Ta2CN [No. 123]
functional: r²SCAN
unit-cell volume: 43.63 Å³
number of formula units Z: 1
volume per atom: 10.91 Å³

Cd2Hg2S3Se [No. 160]
functional: MACE-MPA-0 (machine-learned potential)
conventional cell volume (hexagonal axes, 24 atoms): 664.0 Å³

Pd5Te2 [No. 15]
functional: r²SCAN
unit cell volume (28 atoms): 511.6 Å³

TiV2S4Se2 [No. 164]
functional: r2SCAN+rVV10
conventional cell volume: 172.7 Å³
number of atoms in the cell: 9

NbBO4 [No. 88]
functional: r2SCAN+rVV10
volume of the conventional unit cell: 194.9 Å³
number of formula units Z: 4
volume per atom: 8.120 Å³

CdZn5Se4Te2 [No. 157]
functional: HSE
unit-cell volume (12 atoms): 311.3 Å³

HfPd6Al [Amm2]
functional: r²SCAN
cell volume V: 728.4 Å³
number of atoms in the cell: 48

TaW2Ru [C2/m]
functional: GGA-PBEsol
volume of the unit cell (8 atoms): 124.5 Å³

SnSiO4 [No. 186]
functional: SevenNet-0+D3(BJ) (machine-learned potential)
unit cell volume (12 atoms): 272.4 Å³

Ti2TaRu3 [No. 123]
functional: r²SCAN
unit-cell volume (Z = 1): 88.98 Å³
volume per atom: 14.83 Å³

VNiSi [No. 216]
functional: WC
volume of the conventional unit cell (Z = 4): 160.7 Å³
volume per atom: 13.39 Å³

GdMn2Ge2 [No. 139]
functional: r²SCAN
conventional cell volume: 183.5 Å³
number of atoms in the cell: 10
volume per atom: 18.35 Å³

Zn3Ge5Re4O6N10 [No. 160]
functional: r²SCAN
unit cell volume (hexagonal axes): 878.6 Å³
number of formula units Z: 3

C14H12O8S4 [No. 2]
functional: PET-OMat-S+D3(BJ) (machine-learned potential)
volume of the conventional unit cell: 424.0 Å³
number of formula units Z: 1

Y3Ag2Ga [No. 123]
functional: mBEEF
unit cell volume (Z = 1): 142.2 Å³

Y2ZnF8 [No. 82]
functional: r²SCAN
volume of the unit cell: 307.8 Å³
number of formula units Z: 2

TiAu6 [No. 12]
functional: r²SCAN
conventional cell volume: 1440 Å³
number of atoms in the cell: 84
volume per atom: 17.14 Å³

Zr2B [No. 12]
functional: r²SCAN
volume of the unit cell: 205.1 Å³
number of atoms in the cell: 12

LaGa3 [No. 12]
functional: GGA-PBEsol
unit cell volume: 334.2 Å³
number of formula units Z: 4

LiCdF3 [No. 221]
functional: BLYP
unit cell volume (5 atoms): 88.17 Å³

ScTaO4 [C2/c]
functional: LDA
volume of the conventional unit cell: 251.9 Å³
number of formula units Z: 4

NaLi10Ca4NbSi4S20 [I222]
functional: r2SCAN+rVV10
unit-cell volume (80 atoms): 1542 Å³

cuprostibite (Cu2Sb)
functional: r²SCAN
conventional cell volume: 97.08 Å³
number of atoms in the cell: 6

KRbTiBrCl5 [Imm2]
functional: GGA-PBEsol
unit cell volume (Z = 2): 490.4 Å³